Computed values

compound	symmetry	method	result	experiment
Li2Fe3Te2O12	P1	r2SCAN+U	computed smallest direct gap 0.21 eV	-
cristobalite-like GeSe$_{2}$	I-42d	hybrid DFT (HSE06)	computed smallest direct gap 2.71 eV	GeSe2 (P21/c): band gap 2.5 eV (crystalline)
CsNaHfO3	I4mm	hybrid DFT (HSE06)	computed smallest direct gap 5.66 eV	-
LaSbO3	P21/c	hybrid DFT (HSE06)	computed smallest direct gap 3.08 eV	-
In$_{2}$Cr$_{6}$Se$_{5}$S$_{7}$	Imm2	DFT (r2SCAN)	computed smallest direct gap 0.85 eV	-
Si$_{2}$P$_{2}$S	Cmc2$_{1}$	HSEsol	computed smallest direct gap 2.21 eV; ρ 2.54 g/cc; formation energy ΔE$_{cp}$ relative to the most competing phases 52 meV per atom	-
orthorhombic InVO$_{4}$	-	DFT-PBE	computed smallest direct gap 3.04 eV	-
K2AuAs	P3121	DFT (r2SCAN)	computed smallest direct gap 1.34 eV	-